[GGA-PBEsol] SnPdAg2 (F-43m, No. 216): unit-cell volume = 274.6 Å³, number of formula units Z = 4
[HSE06+D3] ordered In0.25Ga0.75Te (R3m, No. 160): volume of the unit cell (hexagonal axes, 24 atoms) = 717.6 Å³
[r²SCAN] NH4AlBP2O8(OH) (P21/c): cell volume V (76 atoms) = 709.8 Å³, volume per atom = 9.340 Å³
[DFT-LDA] Sc2CF2 (R-3m): cell volume (hexagonal axes) = 183.8 Å³, number of atoms in the cell = 15
[r²SCAN] inverse spinel MgGa2O4 (Imma): unit cell volume (Z = 4) = 283.4 Å³, volume per atom = 10.12 Å³
[r²SCAN] ZnTiN2 (Pmc21): unit cell volume (Z = 2) = 95.44 Å³
[PET-OMat-S+D3(BJ) (machine-learned potential)] Al2AsSb (R3m, No. 160): volume of the unit cell (hexagonal axes) = 310.5 Å³, number of formula units Z = 3
[r2SCAN+D3(BJ)-ATM] BiLu2Te (C2/m, No. 12): volume of the unit cell (Z = 2) = 225.6 Å³, volume per atom = 28.19 Å³
[PET-OMat-S (machine-learned potential)] Au3Rh2IrFe6 (C2/m, No. 12): unit cell volume = 339.4 Å³, number of formula units Z = 2
[r²SCAN] LaYCo2 (Amm2): unit cell volume = 183.7 Å³, number of atoms in the cell = 8, volume per atom = 22.96 Å³
[r2SCAN+U] Cu2O3 (R-3c, No. 167): unit cell volume (hexagonal axes, 30 atoms) = 282.6 Å³
[r²SCAN] Mg2SSe (P3m1, No. 156): cell volume = 97.30 Å³, number of formula units Z = 1